We ran r2SCAN meta-GGA on cubic CoV (Pm-3m) and found that its net magnetic moment is 1.0 μB/atom.

We ran r2SCAN meta-GGA on hexagonal Os2Zr (P63/mmc) and found that its density is 15.60 g/cm³, its energy above competing phases is -10 meV/atom, its cohesive energy is 7.74 eV/atom and its states at Fermi level is 0.80 per eV per atom.

We ran GW (G0W0@PBE) on tetragonal ScMgSe2I (I-4m2) (pressurized to 6 GPa) and found that its calculated smallest direct gap is 3.154 eV.

We ran r2SCAN+U on triclinic Fe2OCl4 (P-1) and found that its formation energy is -1.1 eV/atom.

When YBiV2O8 (I-4m2) is calculated with r2SCAN meta-GGA, the formation energy is -2.7 eV/atom.

When SbSI (P3m1) (gap: own, wavelength: 589, thickness: 500) is calculated with r2SCAN+D4 with independent particles and r2SCAN+D4's gap, where absorption reaches 1 per μm, the photon energy at which absorption reaches 1 per μm is 1.75 eV.

When orthorhombic Zn3AgSr2 (Imm2) is calculated with r2SCAN meta-GGA, the width of the hyperbolic range of photon energy is 0.00 eV, the chroma C* is 2, the lightness L* is 85, the redness a* is 1, the yellowness b* is -2 and the least plasma energy over polarisations is 3.99 eV.

When trigonal Zn3CuLuTe5 (P3m1) is calculated with HSE06 hybrid DFT, the calculated least direct gap is 1.92 eV.